| Formula | Space group | Method | N(E) within ~0.2 eV of E_F [states/eV per atom] | Average electron speed at the Fermi level [10⁵ m/s] | Spin polarization near the Fermi level [%] | Largest single-site spin moment (m_max) [μ_B] |
|---|---|---|---|---|---|---|
| FeIrMnGa | F-43m | optB88-vdW | 0.773 | 3.007 | -46.62 | 2.940 |